Calculated properties

Formula & Symmetry & System & Functional & Remark & Result & lab value \\
\hline
Tl₂ScPuS₄ & P2/m & - & r2SCAN+rVV10 & - & hole mass 2° off the a-axis 11 m_e; b-axis hole mass mh,b 23 m_e & - \\
InAl₂P₂As & I4̄m2 & (1 0 0) slab, 6.0 Å film & r2SCAN+D4 & - & VBM depth below vacuum 5.56 eV & - \\
Tl₃BiNp₂O₉ & P3̄m1 & - & r2SCAN shifted to the HSE06 gap & - & refractive index extrapolated to infinite wavelength 2.56; high-frequency dielectric constant 6.57; real part of the complex refractive index at 589 nm 2.77; optical birefringence (λ → ∞) 0.005; optical anisotropy Δn (589 nm) 0.007; optical absorption edge at 1 μm⁻¹ (direct transitions only) 2.75 eV & - \\
C₁₀H₅BrCl₂N₂ & P2₁ & - & r2SCAN+rVV10 & - & slope of Eg versus pressure -143 meV/GPa; theoretical volume deformation potential of the band gap aV 1.77 eV; theoretical derivative of the smallest direct gap with respect to ln V 1.75 eV; bulk modulus B 12.4 GPa & - \\
BaNiGe & - & (001) film, about 8 Å thick (on the ordered crystal's own axes), with Si for the outermost Ge & PBEsol & - & work function 4.04 eV & - \\
B4 zinc(II) oxide & - & - & HSE06 & - & theoretical direct band gap 2.508 eV & band gap 3.2 eV (wurtzite) \\
Cs₅GaBr₆ & C2/m & - & r2SCAN+rVV10 & - & principal EFG component Vzz at the Ga site 0.23 ×10²¹ V/m²; asymmetry parameter η of the Ga EFG tensor 0.17; magnitude of e²qQ/h at the Ga site 0.947 MHz; maximum gallium nuclear quadrupole resonance (NQR) frequency 0.476 MHz & - \\
Hg₃BeS₄ & I4̄2m & - & r2SCAN, at 300 K with vibrations & - & mean atomic volume at T = 300 K (r²SCAN, lattice vibrations included) 22.61 Å^3/atom & - \\
TaCoGe & P63mc & - & optB86b-vdW & - & volume per atom 14.5 Å^3/atom & - \\
Na(100) on a Pb₂ZrTiO₆(110) [perovskite (100)] substrate & - & - & r2SCAN+rVV10 & this method failed a lab check: work of separation & work per unit area to separate the interface into two free surfaces 1.13 J/m^2 & - \\
CuIrS2 & C2/m & - & r2SCAN & - & hole mass 24° off the ab-plane normal 0.60 m_e; hole effective mass along [101̄] 0.92 m_e; b-axis hole mass mh,b 2.9 m_e & - \\
Al₇N₂P₅ & I4̄m2 & - & AM05 & doubtful: it includes the strain energy of another functional's geometry & E_f -0.56 eV per atom & - \\
CuSnTeO₆ & C2/c & - & r2SCAN shifted to the HSE06 gap & - & RI at 589 nm (vibration direction 44° from b) 2.01; RI at 589 nm (vibration direction 46° from b) 2.02; refractive index for 589 nm light polarised at an angle of 23° to the a-axis 2.07 & - \\
La2TaNb3Co4 & C222 & - & r2SCAN & - & E_f 0.04 eV per atom & - \\
Cs₃CrO₄ & C2 & - & r2SCAN+U & - & μ_Cr 0.78 μB & - \\
AgP₃S₆ & P2/c & p-type transport & HSE06+SOC & - & Seebeck coefficient at 600 K and a carrier concentration of 1e+18 cm⁻³ 726 uV/K; Seebeck coefficient at 600 K and a carrier concentration of 1e+19 cm⁻³ 528 uV/K; Seebeck coefficient at 600 K and a carrier concentration of 1e+20 cm⁻³ 332 uV/K; Seebeck coefficient at 600 K and a carrier concentration of 1e+21 cm⁻³ 144 uV/K & - \\